Within PBEsol, AgInSe2 (space group Fdd2) is found to have a unit cell volume of 874.1 Å³, a number of formula units Z of 8 and a volume per atom of 27.31 Å³.
NbPt₁₄Ti (space group P1̄, #2) was studied in PBEsol, where its unit cell volume equals 241.1 Å³ and its number of atoms in the cell equals 16.
Al₂GeTe (space group I4̄2d, #122) was studied in HSE06+D3, where its unit cell volume equals 411.5 Å³, its number of formula units Z equals 4 and its volume per atom equals 25.72 Å³.
Within r2SCAN, GaInO₃ (space group C2/m, #12) is found to have a unit cell volume of 230.5 Å³ and a number of formula units Z of 4.
ordered Sr₀.₅Ca₀.₅O (space group P4/mmm, #123) was studied in r2SCAN, where its unit cell volume equals 62.36 Å³ and its number of atoms in the cell equals 4.
Within r2SCAN+rVV10, C₂₄H₂₆O₆S₂ (space group P1̄, #2) is found to have a unit cell volume of 551.0 Å³, a number of atoms in the cell of 58 and a volume per atom of 9.500 Å³.
Ba₂Sn (space group Fm3̄m, #225) was studied in r2SCAN+rVV10, where its unit cell volume equals 586.0 Å³, its number of formula units Z equals 4 and its volume per atom equals 48.83 Å³.
B₄LiY (space group Cmmm, #65) was studied in r2SCAN, where its unit cell volume equals 244.8 Å³ and its number of formula units Z equals 4.
NbS₄Sn (space group P6̄m2, #187) was studied in optB88-vdW, where its unit cell volume (6 atoms) equals 127.9 Å³.
AsCHf₂ (space group R3m, #160) was studied in rVV10, where its unit cell volume (hexagonal axes) equals 196.1 Å³ and its number of atoms in the cell equals 12.
Within r2SCAN, Pd₅Sc₂Si₃ (space group Cmc2₁, #36) is found to have a unit cell volume (40 atoms) of 625.2 Å³ and a volume per atom of 15.63 Å³.
WSeTe (space group Cm) was studied in optPBE-vdW, where its unit cell volume equals 292.7 Å³, its number of atoms in the cell equals 12 and its volume per atom equals 24.39 Å³.